Computed values

Formula & Symmetry & Method & Result \\
\hline
CdHg$_2$C$_3$N$_6$ & C2/m, #12 & DFT-r2SCAN & unit cell volume 333.8 Å³; number of formula units Z 2 \\
V3Sb4 & C2/m & DFT-r2SCAN & volume of the unit cell 297.9 Å³; number of atoms in the cell 14; volume per atom 21.28 Å³ \\
Lu$_2$Ge$_3$O$_6$N$_2$ & C2/m, #12 & DFT-PBE & cell volume V (Z = 2) 305.8 Å³; volume per atom 11.76 Å³ \\
Ag$_4$ZrTe$_3$S & Cm, #8 & DFT-r2SCAN & volume of the conventional unit cell (Z = 2) 514.9 Å³ \\
LaCu6Ge2 & P4/mmm & DFT-r2SCAN & unit cell volume 137.2 Å³; number of formula units Z 1; volume per atom 15.25 Å³ \\
WP (tungsten phosphide) & P$\bar{6}$m2, #187 & revTPSS & cell volume V 28.62 Å³; number of formula units Z 1; volume per atom 14.31 Å³ \\
LaN & Fm-3m & DFT (LDA) & volume of the conventional unit cell 142.0 Å³; number of atoms in the cell 8 \\
Sc$_2$GaC MAX phase & - & r2SCAN+rVV10 & unit cell volume (Z = 2) 136.6 Å³; volume per atom 17.08 Å³ \\
PbLaLiSeTe$_2$ & Cmcm, #63 & DFT-PBEsol & volume of the conventional unit cell (24 atoms) 692.8 Å³; volume per atom 28.87 Å³ \\
Ni2InSn & Fm-3m & DFT-PBE & cell volume 255.0 Å³; number of formula units Z 4 \\
HfSiC2 & P3m1 & PET-OMat-S (machine-learned potential) & unit cell volume 159.7 Å³; number of formula units Z 3 \\
CoTeI & C2/m, #12 & DFT (LDA) & unit cell volume (12 atoms) 292.0 Å³ \\